Calculated properties

Crystal  Space group  Functional  Result
C₃₀H₁₆Cl₂CuN₄O₄  P1̄, triclinic  r2SCAN+rVV10  hull distance 259 meV atom⁻¹; E_coh 5.50 eV/atom; D_calc 1.77 g/cc
UCdLi₂S₄  P2/m, monoclinic  DFT (r2SCAN)  hull distance 31 meV atom⁻¹; E_coh 4.13 eV/atom; D_calc 5.10 g/cc
NaEuSe₂O₈  P1̄, triclinic  DFT (r2SCAN)  hull distance 0.0 meV atom⁻¹; E_coh 4.11 eV/atom; D_calc 4.61 g/cc
MgSrSi  Pnma, orthorhombic  DFT (r2SCAN)  hull distance 12 meV atom⁻¹; E_coh 3.19 eV/atom; D_calc 3.05 g/cc
TcLaLi₂N₄  Pmn2₁, orthorhombic  DFT (r2SCAN)  hull distance 0.0 meV atom⁻¹; E_coh 4.92 eV/atom; D_calc 4.93 g/cc
Cu₆Cs₇F₁₉  P2₁/c, monoclinic  r2SCAN+U  hull distance 0.0 meV atom⁻¹; D_calc 4.92 g/cc
VMnKBr₆  C2/c, monoclinic  r2SCAN+U+rVV10  hull distance 30 meV atom⁻¹; D_calc 3.73 g/cc
CuC₆O₆S₂F₄·6H₂O  P1̄, triclinic  r2SCAN+rVV10  hull distance 205 meV atom⁻¹; E_coh 4.30 eV/atom; D_calc 2.20 g/cc
AgIn2PSe2  I-4m2  r2SCAN+rVV10  hull distance 16 meV atom⁻¹; E_coh 3.34 eV/atom; D_calc 5.42 g/cc
Li₆TeO₆  R3̄, rhombohedral  DFT (r2SCAN)  hull distance 0.0 meV atom⁻¹; E_coh 4.17 eV/atom; D_calc 3.53 g/cc; SOC-corrected formation energy -1.956 eV/atom
SnPbBrCl₃  Cmcm, orthorhombic  r2SCAN+rVV10  hull distance 132 meV atom⁻¹; E_coh 3.12 eV/atom; D_calc 4.09 g/cc; SOC-corrected formation energy -1.067 eV/atom
SrNaAsO₄  Pnma, orthorhombic  DFT (r2SCAN)  hull distance 0.0 meV atom⁻¹; E_coh 4.72 eV/atom; D_calc 3.78 g/cc